Computed values

orthorhombic KNOF$_2$ (space group Pnma), (100) facet, 3.4 Å slab; DFT-HSE06; surface electron affinity 2.1 eV